When Mg₂ZnO₃ in Immm, #71 is calculated with OFR2, the volume is 9.4 Å³/atom.

When AuAgS₄ in P2/c, #13 ((001) plane strained biaxially by +1%) is calculated with GGA-PBEsol, the volume is 19.9 Å³/atom.